KB6 (Pm-3m) | r2SCANh | cell volume (Z = 1) 74.41 Å³
Mg2TiIr5B2 (P4/mbm) | r²SCAN | conventional cell volume (20 atoms) 263.6 Å³